Computed values

## BeCu3Se2Te2 (space group #5)
PBEsol+DMFT results
Sommerfeld parameter γ: 9.656 mJ/(mol K²)

## Cu2Co2PtNi (space group #123), +1% equibiaxial strain in (001)
PBEsol+DMFT results
Sommerfeld parameter γ: 137.22 mJ/(mol K²)

## HfZr2TiN4 (space group #65)
PBEsol+DMFT results
Sommerfeld parameter γ: 7.472 mJ/(mol K²)

## PdS2F (space group #20)
PBEsol+DMFT results
Sommerfeld parameter γ: 3.176 mJ/(mol K²)

## Co4Ni, (110)-oriented film, approx. thickness: 8 Å, orientation: {210} (parent cubic basis), substitution: Ru for outermost Co
PBEsol+DMFT results
Sommerfeld parameter γ: 64.10 mJ/(mol K²)

## InMnP (space group #129), lattice parameters set to MgMnP values
PBEsol+DMFT results
Sommerfeld parameter γ: 18.225 mJ/(mol K²)

## CaTiNiAs2 (space group I-4m2)
PBEsol+DMFT results
Sommerfeld parameter γ: 2.115 mJ/(mol K²)

## VWCN (space group #6), lattice parameters set to TaWCN values
PBEsol+DMFT results
Sommerfeld parameter γ: 1.208 mJ/(mol K²)

## TiZr2Mo (space group #225)
PBEsol+DMFT results
Sommerfeld parameter γ: 22.268 mJ/(mol K²)

## Ti3ZrC4 (space group #187), lattice parameters set to Hf3ZrC4 values
PBEsol+DMFT results
Sommerfeld parameter γ: 3.880 mJ/(mol K²)

## GdFe2B2 (1 0 1) surface (space group #139), film thickness 13.4 Å
PBEsol+DMFT results
Sommerfeld parameter γ: 31.150 mJ/(mol K²)

## SrCoPdGa (space group #11), superlattice, 2/2 stacking
PBEsol+DMFT results
Sommerfeld parameter γ: 37.876 mJ/(mol K²)